First-principles data

## Cu12As4S13 [I-43m], neutral Cu vacancy, site 12e at 0.22 0 0, Cu-rich
DFT (r2SCAN) results
formation energy without structural relaxation: 0.68 eV

## tetragonal Mg14CdZnO16 [P4/mmm], neutral oxygen vacancy defect, Wyckoff 1a, (x, y, z) = (0, 0, 0), O-rich chemical potentials
DFT (r2SCAN) results
formation energy without structural relaxation: 5.55 eV
change in total magnetization: 0.0 μB